W2Ni [Fm-3m, no. 225] by LAK => unit cell volume 196.4 Å³, number of atoms in the cell 12, volume per atom 16.37 Å³